r2SCAN meta-GGA predicts that LiTmO2 (Pnma) has a gap to the next-higher conduction band of 0.01 eV, a hole effective mass of 2.7 mₑ, a DOS effective mass m*_DOS (holes) of 4.0 mₑ and an effective density of states in the valence band at room temperature of 2e+20 cm⁻³.

r2SCAN meta-GGA gives Ca4PrO(BO3)3 (Cm) a gap to the next-higher conduction band of 0.23 eV, a hole effective mass of 2.8 mₑ, a DOS effective mass m*_DOS (holes) of 2.8 mₑ and an effective density of states in the valence band at room temperature of 1.2e+20 cm⁻³.